DFT results

Formula; Symmetry; Theory; Result
BaCo2In9; P6/mmm; r2SCAN; "5p orbital population per In atom (occupied states) 2.1; mean energy of the filled indium 5p states measured from the Fermi level -3.44 eV"
C24H34N2O2Si2; P-1, triclinic; r²SCAN+rVV10; "2p orbital population per N atom (occupied states) 3.6; barycentre of the filled part of the N 2p band referenced to the valence band edge Ev -2.75 eV; 1s orbital population per H atom (occupied states) 0.7; barycentre of the filled part of the H 1s band referenced to the valence band edge Ev -4.80 eV; 3p orbital population per Si atom (occupied states) 1.5; barycentre of the filled part of the Si 3p band referenced to the valence band edge Ev -4.08 eV"
La(OH)Br2; P21/m; r²SCAN+rVV10; "1s orbital population per H atom (occupied states) 0.3; barycentre of the filled part of the H 1s band referenced to the valence band edge Ev -5.46 eV; 4p orbital population per Br atom (occupied states) 5.4; barycentre of the filled part of the Br 4p band referenced to the valence band edge Ev -1.42 eV"
Sr3Mn2TiO9; P-3m1, trigonal; r²SCAN+U; "3d orbital population per Mn atom (occupied states) 4.8; barycentre of the filled part of the Mn 3d band referenced to the valence band edge Ev -4.22 eV; 3d orbital population per Ti atom (occupied states) 2.0; barycentre of the filled part of the Ti 3d band referenced to the valence band edge Ev -3.54 eV; 2p orbital population per O atom (occupied states) 5.1; barycentre of the filled part of the O 2p band referenced to the valence band edge Ev -2.44 eV"
VIrGa; Cmcm, orthorhombic; r2SCAN; "3d orbital population per V atom (occupied states) 3.9; mean energy of the filled vanadium 3d states measured from the Fermi level -1.65 eV; 5d orbital population per Ir atom (occupied states) 8.0; mean energy of the filled iridium 5d states measured from the Fermi level -3.24 eV; 4s orbital population per Ga atom (occupied states) 1.1; mean energy of the filled gallium 4s states measured from the Fermi level -7.67 eV"
TiNi14Sn; P4/mmm, tetragonal; r2SCAN; "5p orbital population per Sn atom (occupied states) 3.1; mean energy of the filled tin 5p states measured from the Fermi level -4.85 eV"
Ni6Pt; C2/m; r2SCAN; "3d orbital population per Ni atom (occupied states) 8.8; mean energy of the filled nickel 3d states measured from the Fermi level -2.30 eV; 5d orbital population per Pt atom (occupied states) 9.0; mean energy of the filled platinum 5d states measured from the Fermi level -4.16 eV"
GdPt2AlSi; P4/nmm, tetragonal; r2SCAN; "3p orbital population per Al atom (occupied states) 2.2; mean energy of the filled aluminum 3p states measured from the Fermi level -3.45 eV; 3p orbital population per Si atom (occupied states) 2.9; mean energy of the filled silicon 3p states measured from the Fermi level -4.27 eV"